Calculated properties

With DFT-r2SCAN, we obtain for rhombohedral Zn16CoSc2 (R3m, No. 160) an E_hull of 26 meV per atom, an E_coh of 2.09 eV per atom, a Fermi-level density of states of 0.33 per eV per atom, a band value of the electronic specific heat coefficient of 15.0 mJ/(mol K²) and a density of 7.08 g cm⁻³.